DFT results

magnesium manganese vanadium nitride (Mg2MnVN4) (space group No. 31) by DFT-r2SCAN => Mn 3d partial density of states at the Fermi level per eV per Mn atom 0.53, V 3d partial density of states at the Fermi level per eV per V atom 0.20, N 2p partial density of states at the Fermi level per eV per N atom 0.13
SrAg2GaSn intermetallic (space group No. 107) by DFT-r2SCAN => Sr 4d partial density of states at the Fermi level per eV per Sr atom 0.48, Ag 4d partial density of states at the Fermi level per eV per Ag atom 0.072, Ga 4s partial density of states at the Fermi level per eV per Ga atom 0.057, Ga 4p partial density of states at the Fermi level per eV per Ga atom 0.56, Sn 5s partial density of states at the Fermi level per eV per Sn atom 0.045, Sn 5p partial density of states at the Fermi level per eV per Sn atom 0.58
CaY4Pd5 (space group P4/mmm) by DFT-r2SCAN => Ca 3d partial density of states at the Fermi level per eV per Ca atom 0.44, Y 4d partial density of states at the Fermi level per eV per Y atom 0.70, Pd 4d partial density of states at the Fermi level per eV per Pd atom 0.16
HfTaMnFe intermetallic (space group No. 99) by DFT-r2SCAN => Hf 5d partial density of states at the Fermi level per eV per Hf atom 0.16, Ta 5d partial density of states at the Fermi level per eV per Ta atom 0.14, Mn 3d partial density of states at the Fermi level per eV per Mn atom 0.18, Fe 3d partial density of states at the Fermi level per eV per Fe atom 0.28
thallium cerium uranium sulfide (Tl2CeU2S6) (space group No. 12) by r2SCAN+rVV10 => S 3p partial density of states at the Fermi level per eV per S atom 0.040
Y4GeCBi (space group Cmcm) by DFT-r2SCAN => Y 4d partial density of states at the Fermi level per eV per Y atom 0.86, Ge 4s partial density of states at the Fermi level per eV per Ge atom 0.010, Ge 4p partial density of states at the Fermi level per eV per Ge atom 0.10, C 2p partial density of states at the Fermi level per eV per C atom 0.071, Bi 6s partial density of states at the Fermi level per eV per Bi atom 0.010, Bi 6p partial density of states at the Fermi level per eV per Bi atom 0.049
Na6Au7Cd16 intermetallic (space group No. 225) by DFT-r2SCAN => Au 5d partial density of states at the Fermi level per eV per Au atom 0.053, Cd 4d partial density of states at the Fermi level per eV per Cd atom 0.005
cubic perovskite BaGeO3 by DFT-r2SCAN => Ba 5d partial density of states at the Fermi level per eV per Ba atom 0.00, Ge 4s partial density of states at the Fermi level per eV per Ge atom 0.00, Ge 4p partial density of states at the Fermi level per eV per Ge atom 0.00, O 2p partial density of states at the Fermi level per eV per O atom 0.011
strontium palladium antimonide (Sr2Pd6Sb) (space group No. 12) by DFT-r2SCAN => Sr 4d partial density of states at the Fermi level per eV per Sr atom 0.28, Pd 4d partial density of states at the Fermi level per eV per Pd atom 0.35, Sb 5s partial density of states at the Fermi level per eV per Sb atom 0.081, Sb 5p partial density of states at the Fermi level per eV per Sb atom 0.83
YbAg3Al2 intermetallic (space group No. 65) by DFT-r2SCAN => Yb 5d partial density of states at the Fermi level per eV per Yb atom 0.51, Yb 4f partial density of states at the Fermi level per eV per Yb atom 1.69, Ag 4d partial density of states at the Fermi level per eV per Ag atom 0.044, Al 3p partial density of states at the Fermi level per eV per Al atom 0.34
Zr3Cu4Sn4 (space group Immm) by DFT-r2SCAN => Zr 4d partial density of states at the Fermi level per eV per Zr atom 1.31, Cu 3d partial density of states at the Fermi level per eV per Cu atom 0.084, Sn 5s partial density of states at the Fermi level per eV per Sn atom 0.016, Sn 5p partial density of states at the Fermi level per eV per Sn atom 0.13
calcium gold silicide (Ca3Au2Si3) (space group No. 63) by DFT-r2SCAN => Ca 3d partial density of states at the Fermi level per eV per Ca atom 0.27, Au 5d partial density of states at the Fermi level per eV per Au atom 0.091, Si 3p partial density of states at the Fermi level per eV per Si atom 0.46
V2Ni intermetallic (space group No. 69) by DFT-r2SCAN => V 3d partial density of states at the Fermi level per eV per V atom 0.96, Ni 3d partial density of states at the Fermi level per eV per Ni atom 0.54
SrNi4Ga8 intermetallic (space group No. 139) by DFT-r2SCAN => Sr 4d partial density of states at the Fermi level per eV per Sr atom 0.33, Ni 3d partial density of states at the Fermi level per eV per Ni atom 0.50, Ga 4s partial density of states at the Fermi level per eV per Ga atom 0.043, Ga 4p partial density of states at the Fermi level per eV per Ga atom 0.17
MnNi2Cu intermetallic (space group No. 123) by DFT-r2SCAN => Mn 3d partial density of states at the Fermi level per eV per Mn atom 0.18, Ni 3d partial density of states at the Fermi level per eV per Ni atom 1.00, Cu 3d partial density of states at the Fermi level per eV per Cu atom 0.31
CoIn3 (space group Pnma) by DFT-r2SCAN => Co 3d partial density of states at the Fermi level per eV per Co atom 0.78, In 5s partial density of states at the Fermi level per eV per In atom 0.050, In 5p partial density of states at the Fermi level per eV per In atom 0.22
Sc4MoAl3 intermetallic (space group No. 139) by DFT-r2SCAN => Sc 3d partial density of states at the Fermi level per eV per Sc atom 0.43, Mo 4d partial density of states at the Fermi level per eV per Mo atom 0.47, Al 3p partial density of states at the Fermi level per eV per Al atom 0.20
Pd7Au intermetallic (space group No. 225) by DFT-r2SCAN => Pd 4d partial density of states at the Fermi level per eV per Pd atom 1.27, Au 5d partial density of states at the Fermi level per eV per Au atom 0.30
ScCu8Ga3 intermetallic (space group No. 156) by DFT-r2SCAN => Sc 3d partial density of states at the Fermi level per eV per Sc atom 0.43, Cu 3d partial density of states at the Fermi level per eV per Cu atom 0.071, Ga 4s partial density of states at the Fermi level per eV per Ga atom 0.094, Ga 4p partial density of states at the Fermi level per eV per Ga atom 0.24
lanthanum rhodium tin antimonide (La2Rh4SnSb3) (space group No. 115) by DFT-r2SCAN => La 5d partial density of states at the Fermi level per eV per La atom 0.67, La 4f partial density of states at the Fermi level per eV per La atom 0.091, Rh 4d partial density of states at the Fermi level per eV per Rh atom 0.51, Sn 5s partial density of states at the Fermi level per eV per Sn atom 0.037, Sn 5p partial density of states at the Fermi level per eV per Sn atom 0.33, Sb 5s partial density of states at the Fermi level per eV per Sb atom 0.022
Y4Sn2Ge (space group C2/m) by DFT-r2SCAN => Y 4d partial density of states at the Fermi level per eV per Y atom 0.69, Sn 5s partial density of states at the Fermi level per eV per Sn atom 0.010, Sn 5p partial density of states at the Fermi level per eV per Sn atom 0.11, Ge 4s partial density of states at the Fermi level per eV per Ge atom 0.008, Ge 4p partial density of states at the Fermi level per eV per Ge atom 0.080
Ag3As2Se4 (space group C2/c) by DFT-r2SCAN => Ag 4d partial density of states at the Fermi level per eV per Ag atom 0.15, As 4s partial density of states at the Fermi level per eV per As atom 0.018, As 4p partial density of states at the Fermi level per eV per As atom 0.078, Se 4p partial density of states at the Fermi level per eV per Se atom 0.43
Rh5Zn4Sn intermetallic (space group No. 123) by DFT-r2SCAN => Rh 4d partial density of states at the Fermi level per eV per Rh atom 0.44, Zn 3d partial density of states at the Fermi level per eV per Zn atom 0.015, Sn 5s partial density of states at the Fermi level per eV per Sn atom 0.013, Sn 5p partial density of states at the Fermi level per eV per Sn atom 0.12
zirconium manganese arsenide (ZrMnAs) (space group No. 62) by DFT-r2SCAN => Zr 4d partial density of states at the Fermi level per eV per Zr atom 0.83, Mn 3d partial density of states at the Fermi level per eV per Mn atom 0.76, As 4s partial density of states at the Fermi level per eV per As atom 0.008, As 4p partial density of states at the Fermi level per eV per As atom 0.072